Calculated properties

| Compound | Space group | Method | Result |
|---|---|---|---|
| LaLuO3 | P3m1 | r²SCAN | conventional cell volume 73.02 Å³; number of formula units Z 1 |
| FeTi | Pm-3m | PBE | volume of the conventional unit cell 25.75 Å³; number of atoms in the cell 2; volume per atom 12.87 Å³ |
| TeSe<sub>2</sub> | C2 | HSE06+D3 | unit cell volume (6 atoms) 182.7 Å³ |
| AuZn<sub>16</sub>Sn<sub>8</sub>Si<sub>8</sub>P<sub>31</sub> | P1 | r²SCAN | unit cell volume 1332 Å³; number of atoms in the cell 64 |
| Zr3Pt4 | R-3 | r²SCAN | conventional cell volume (hexagonal axes) 763.6 Å³; number of atoms in the cell 42; volume per atom 18.18 Å³ |
| VCoB8 | P21212 | r²SCAN | unit cell volume 148.6 Å³; number of atoms in the cell 20 |
| titanium | Fm-3m | LDA | unit cell volume (4 atoms) 64.30 Å³ |
| ZrC<sub>6</sub> | Im-3m | PBE | conventional cell volume 102.2 Å³; number of atoms in the cell 14 |
| BeTa2O6 | P42/mnm | r²SCAN | volume of the conventional unit cell (18 atoms) 186.8 Å³ |
| KClF | I4/mmm | PBEsol | conventional cell volume 259.1 Å³; number of atoms in the cell 12 |
| Y<sub>2</sub>IrSi<sub>2</sub> | C2/m | PBEsol | volume of the unit cell (Z = 4) 382.0 Å³ |
| Eu<sub>2</sub>HBr<sub>4</sub> | R-3m | r²SCAN | volume of the conventional unit cell (hexagonal axes) 1203 Å³; number of atoms in the cell 42 |
| Na2AgBi | Cmcm | HISS | unit cell volume (16 atoms) 448.3 Å³; volume per atom 28.02 Å³ |
| Zr<sub>2</sub>Ga<sub>3</sub> | Fdd2 | r²SCAN | unit cell volume (40 atoms) 718.0 Å³; volume per atom 17.95 Å³ |
| Co2NiCu3 | P3m1 | r²SCAN | volume of the unit cell (6 atoms) 66.78 Å³; volume per atom 11.13 Å³ |
| Ca<sub>2</sub>Mn<sub>3</sub>O<sub>8</sub> | C2/m | CHGNet 0.3.0 (machine-learned potential) | unit-cell volume 314.2 Å³; number of formula units Z 2 |
| Ta<sub>5</sub>As<sub>4</sub> | I4/m | r²SCAN | volume of the conventional unit cell 333.4 Å³; number of formula units Z 2 |
| Tl2BiP2S7 | C2/c | HSEsol | volume of the conventional unit cell 2456 Å³; number of formula units Z 8 |
| Hg<sub>3</sub>Te<sub>2</sub>S | Cc | r2SCAN+rVV10 | volume of the conventional unit cell 753.4 Å³; number of formula units Z 4; volume per atom 31.39 Å³ |
| HgGa<sub>4</sub>Sb<sub>4</sub>S | R3m | r²SCAN | unit cell volume (hexagonal axes, Z = 3) 849.7 Å³; volume per atom 28.32 Å³ |
| Cd<sub>5</sub>HgS<sub>5</sub>Se | P31m | Stillinger-Weber (force field) | volume of the unit cell 304.0 Å³; number of formula units Z 1; volume per atom 25.34 Å³ |
| Sc<sub>2</sub>CO | R-3m | PBEsol | volume of the unit cell (hexagonal axes) 140.6 Å³; number of atoms in the cell 12; volume per atom 11.72 Å³ |
| Co<sub>3</sub>P<sub>2</sub>O<sub>8</sub> | P-1 | PBEsol | unit cell volume (13 atoms) 144.2 Å³ |
| CuSe | F-43m | r2SCAN+rVV10 | conventional cell volume 159.0 Å³; number of atoms in the cell 8; volume per atom 19.88 Å³ |